Q: What does PET-MAD-S 1.6+D3(BJ) (machine-learned potential) give for CaAt2 (space group P-3m1, #164)?
A: The unit cell volume (3 atoms) is 125.8 Å³.

Q: What does BEEF-vdW give for FeB-type HfSi?
A: The unit cell volume is 136.7 Å³, the number of atoms in the cell is 8 and the volume per atom is 17.09 Å³.

Q: What does r2SCAN give for beta-GaS?
A: The unit cell volume (8 atoms) is 180.5 Å³.

Q: What does r²SCAN+U give for Ca3CeMn4O12 (space group Pm, #6)?
A: The unit cell volume is 217.8 Å³ and the number of formula units Z is 1.

Task: estimate the r2SCAN result for Na2CaOs4P4 (space group I4/mmm, #139).
Answer: unit cell volume 380.6 Å³ and number of atoms in the cell 22

Task: estimate the r²SCAN+rVV10 result for MgSc2Te4 (space group R-3m, #166).
Answer: unit cell volume (hexagonal axes) 607.3 Å³ and number of atoms in the cell 21

Q: What does r2SCAN give for Li2WO4 (space group Fd-3m, #227)?
A: The unit cell volume (56 atoms) is 602.0 Å³.

Task: estimate the r²SCAN+rVV10 result for La5AsS4 (space group I4/mmm, #139).
Answer: unit cell volume (Z = 2) 521.8 Å³ and volume per atom 26.09 Å³

Task: estimate the PBEsol result for Ni2SiGe (space group Pmc2_1, #26).
Answer: unit cell volume 99.71 Å³, number of formula units Z 2 and volume per atom 12.46 Å³

Q: What does r²SCAN+rVV10 give for LiCdBSe3 (space group P2_1, #4)?
A: The unit cell volume is 274.1 Å³ and the number of atoms in the cell is 12.

Q: What does BEEF-vdW give for WCu8 (space group I4/mmm, #139)?
A: The unit cell volume is 231.7 Å³ and the number of atoms in the cell is 18.

Q: What does MACE-MPA-0 (machine-learned potential) give for clinoenstatite-type MgGeO3?
A: The unit cell volume is 453.8 Å³, the number of formula units Z is 8 and the volume per atom is 11.34 Å³.